Calculated properties

lutetium rhodium germanide Lu4Rh7Ge6 (Im-3m), point defect Va_Rh^{0} (6-fold site), 34-atom simulation cell by DFT (r2SCAN) -> average nearest-neighbor outward relaxation at the defect site 0.076 Å, maximum host-atom displacement Δr_max 0.076 Å
GeSi11 (Fmm2), point defect Va_Si^{0} (site 5 of 8), 36-atom simulation cell by DFT (r2SCAN) -> average nearest-neighbor outward relaxation at the defect site -0.091 Å, maximum host-atom displacement Δr_max 0.180 Å